DFT results

InAgSeS in No. 9, vacant Se site by r²SCAN+rVV10 with HSE06 band edges -> transition level above valence band (+2/0) 0.23 eV, transition level below conduction band (+2/0) 1.00 eV
Bi3SbO7 in No. 2, H at an interstitial site by HSE06 hybrid DFT -> transition level above valence band (+1/-1) 2.87 eV, transition level below conduction band (+1/-1) 0.66 eV
yttrium aluminum oxide Y3AlO6 in No. 36, Al-site Mg by DD-RSH-CAM (remark: further charges may be stable) -> transition level above valence band (0/-1) 1.92 eV, transition level below conduction band (0/-1) 5.60 eV
α-Al2O3 in No. 167, Hf–La complex (Hf_Al–La_Al) by r2SCAN meta-GGA (remark: some electrons of Hf_Al–La_Al(-2) may be the host's own; the host may rearrange around Hf_Al–La_Al(-2)) -> transition level above valence band (-1/-2) 7.13 eV